Simulation summary

compound, symmetry, functional, result
ordered Hg0.25Zn0.75S0.25Te0.75, P3m1, Stillinger-Weber (force field), volume of the conventional unit cell 216.8 Å³; number of atoms in the cell 8
TaMoRhPt, Pmmm, BEEF-vdW, volume of the conventional unit cell 62.86 Å³; number of atoms in the cell 4
Fe2Ni5, R-3m, EAM (force field), "volume of the conventional unit cell (hexagonal axes, Z = 3) 228.9 Å³"
Rb2LiGaAs2, Ibam, HSE06+D3, volume of the conventional unit cell (24 atoms) 597.6 Å³
In2WN2, P6_3/mmc, DFT-r2SCAN, volume of the conventional unit cell (Z = 2) 156.2 Å³
B4 MgSe, -, PET-OMAD-S (machine-learned potential), volume of the conventional unit cell 104.6 Å³; number of atoms in the cell 4
SrTi2SnS6, P4/mmm, PET-OMAD-S (machine-learned potential), volume of the conventional unit cell (10 atoms) 207.5 Å³; volume per atom 20.75 Å³
Ca5Bi2O2, P4/mmm, MS0, volume of the conventional unit cell 220.5 Å³; number of formula units Z 1; volume per atom 24.50 Å³
WRh, P-1, DFT-r2SCAN, volume of the conventional unit cell (4 atoms) 58.48 Å³
W18Se35S, P3m1, r2SCAN+rVV10, volume of the conventional unit cell (Z = 1) 1112 Å³; volume per atom 20.60 Å³
Ca3GeO5, I4/mcm, DFT-PBEsol, volume of the conventional unit cell (36 atoms) 457.3 Å³
ScBi2AlGaN5, Cm, r2SCAN+D3(BJ)-ATM+SOC, volume of the conventional unit cell (20 atoms) 294.4 Å³